With r²SCAN, we obtain for trigonal SrMg2(PO4)2 (space group P-3, No. 147) a high-frequency dielectric constant ε_∞ of 2.35, an ionic permittivity of 4.64, a real part of the refractive index of 1.53, an optical birefringence of 0.003, a below-gap reflectance of 0.044 and an α_e of 13.8 Å³ per formula unit.
With HSE06, we obtain for tetragonal Mg4Sb2O (space group I4/mmm, No. 139) a high-frequency dielectric constant ε_∞ of 10.1, a real part of the refractive index of 3.17, an optical birefringence of 0.079, a below-gap reflectance of 0.271 and an α_e of 24.1 Å³ per formula unit.
Calculations on monoclinic K2Ni(CO3)2·4H2O (space group P2_1/c, No. 14) with r2SCAN+U+rVV10 and HSE06 yield a high-frequency dielectric constant ε_∞ of 2.36, an ionic permittivity of 3.11, a real part of the refractive index of 1.54, an optical birefringence of 0.074, a below-gap reflectance of 0.045 and an α_e of 16.7 Å³ per formula unit.
With HSE06, we obtain for Na2MgSn (space group P63/mmc) a high-frequency dielectric constant ε_∞ of 15.2, a real part of the refractive index of 3.89, an optical birefringence of 0.788, a below-gap reflectance of 0.350 and an α_e of 21.7 Å³ per formula unit.
With r²SCAN, we obtain for YAgOS (space group Pcca) (remark: has imaginary modes) a high-frequency dielectric constant ε_∞ of 6.25, a real part of the refractive index of 2.50, an optical birefringence of 0.090, a below-gap reflectance of 0.184, an α_e of 10.5 Å³ per formula unit and a highest polar LO phonon frequency of 585 cm⁻¹.
Calculations on monoclinic Ba6OSe3S2 (space group C2/m, No. 12) with r2SCAN and r2SCAN+rVV10 (remark: has imaginary modes) yield a high-frequency dielectric constant ε_∞ of 4.65, a real part of the refractive index of 2.16, an optical birefringence of 0.003, a below-gap reflectance of 0.134, an α_e of 50.7 Å³ per formula unit and a highest polar LO phonon frequency of 265 cm⁻¹.
Calculations on rhombohedral barium titanate (space group R3m, No. 160) with HSE06 yield a high-frequency dielectric constant ε_∞ of 4.85, a real part of the refractive index of 2.20, an optical birefringence of 0.101, a below-gap reflectance of 0.141 and an α_e of 8.74 Å³ per formula unit. In the lab, BaTiO3 (P4mm) shows an electronic permittivity of 5.76 (approximate, square of visible refractive index 2.4) and a refractive index of 2.4 (average). In the lab, BaTiO3 (tetragonal, P4mm) shows a size of the birefringence of 0.055 (single crystal, at 589 nm, 298 K, optically negative, nc < na).
With HSE06, we obtain for monoclinic TmMoO4F (space group P2_1/c, No. 14) a high-frequency dielectric constant ε_∞ of 3.38, a real part of the refractive index of 1.84, an optical birefringence of 0.048, a below-gap reflectance of 0.087 and an α_e of 9.92 Å³ per formula unit.
With r2SCAN and r2SCAN+rVV10, we obtain for rhombohedral Cs4Bi2CdCl12 (space group R-3m, No. 166) a high-frequency dielectric constant ε_∞ of 3.23, an ionic permittivity of 5.22, a real part of the refractive index of 1.80, an optical birefringence of 0.003, a below-gap reflectance of 0.081 and an α_e of 61.6 Å³ per formula unit.
Calculations on orthorhombic BaLa2Ti3O10 (space group Cmcm, No. 63) with r²SCAN yield a high-frequency dielectric constant ε_∞ of 4.98, an ionic permittivity of 71.6, a real part of the refractive index of 2.23, an optical birefringence of 0.108, a below-gap reflectance of 0.145 and an α_e of 29.0 Å³ per formula unit.
With HSE06, we obtain for Ba3SrMg2Te2O12 (space group R3m) a high-frequency dielectric constant ε_∞ of 3.57, a real part of the refractive index of 1.89, an optical birefringence of 0.003, a below-gap reflectance of 0.095 and an α_e of 29.1 Å³ per formula unit.
With HSE06, we obtain for BaCa2Si3O9 (space group P-1) a high-frequency dielectric constant ε_∞ of 2.79, a real part of the refractive index of 1.67, an optical birefringence of 0.019, a below-gap reflectance of 0.063 and an α_e of 17.8 Å³ per formula unit. In experiments on BaCa2Si3O9 (P-1), the refractive index is 1.685 (walstromite, at 589 nm, greatest principal value).
With HSE06, we obtain for rhombohedral BiScF6 (space group R-3, No. 148) a high-frequency dielectric constant ε_∞ of 2.30, a real part of the refractive index of 1.52, an optical birefringence of 0.015, a below-gap reflectance of 0.042 and an α_e of 10.2 Å³ per formula unit.
Calculations on monoclinic BaBiO3 (space group C2/m) with r²SCAN yield a high-frequency dielectric constant ε_∞ of 8.43, an ionic permittivity of 26.2, a real part of the refractive index of 2.90, an optical birefringence of 0.123, a below-gap reflectance of 0.238 and an α_e of 14.1 Å³ per formula unit. In experiments on BaBiO3 (C2/m), the electronic permittivity is 5.7.
With r2SCAN and r2SCAN+rVV10, we obtain for monoclinic BaSrTiSe4 (space group P2_1/m, No. 11) (remark: has imaginary modes) a high-frequency dielectric constant ε_∞ of 5.59, a real part of the refractive index of 2.36, an optical birefringence of 0.100, a below-gap reflectance of 0.165, an α_e of 30.2 Å³ per formula unit and a highest polar LO phonon frequency of 391 cm⁻¹.
Calculations on tetragonal Cs2NiO2 (space group I4/mmm, No. 139) with r2SCAN+U+rVV10 and HSE06 yield a high-frequency dielectric constant ε_∞ of 3.05, an ionic permittivity of 4.26, a real part of the refractive index of 1.75, an optical birefringence of 0.168, a below-gap reflectance of 0.074 and an α_e of 12.3 Å³ per formula unit.